Simulation summary

geikielite (magnesium titanate), ε_[0001] = -1.5%, uniaxial
functional: r2SCAN meta-GGA
min. optical phonon freq. at Γ (imag. as negative): 232.8 cm^-1
average κ_L at 300 K: 13.50 W/m-K
basal-plane (⊥ c) lattice thermal conductivity at T = 300 K: 13.85 W/m-K
κ_L along the c axis at 300 K: 12.80 W/m-K
direction-averaged lattice contribution to the thermal conductivity at 300 K with every element isotopically pure: 13.65 W/m-K
measured: unstrained MgTiO3 (R-3): thermal conductivity 6.7 W/(m K) (ceramic, 298 K, 1.7% porosity), thermal conductivity 7.53 W/(m K) (commercial dielectric ceramic grade)

rhombohedral Zn4HgTe5 (R3m)
functional: PET-OMat-S (machine-learned potential)
min. optical phonon freq. at Γ (imag. as negative): 21.83 cm^-1

monoclinic Zr2SSe3 (Cm)
functional: rVV10
remark: doubtful: it relaxed to a cell whose proportions differ from the given one's by over 8%
min. optical phonon freq. at Γ (imag. as negative): 78.19 cm^-1

rhombohedral PdAg5 (R32)
functional: DFT (PBEsol)
min. optical phonon freq. at Γ (imag. as negative): 75.02 cm^-1

Ga5Al3Sb4As4 (Amm2), -1.5% uniaxial strain along [100]
functional: DFT (PBEsol)
min. optical phonon freq. at Γ (imag. as negative): 46.15 cm^-1

trigonal Ru4W3Ta2 (P-3m1)
functional: DFT (PBEsol)
min. optical phonon freq. at Γ (imag. as negative): 55.84 cm^-1

rhombohedral SrCaF2 (R-3m)
functional: DFT-LDA
min. optical phonon freq. at Γ (imag. as negative): 88.33 cm^-1

rhombohedral Ag8SF6 (R-3)
functional: SevenNet-0 (machine-learned potential)
min. optical phonon freq. at Γ (imag. as negative): 13.50 cm^-1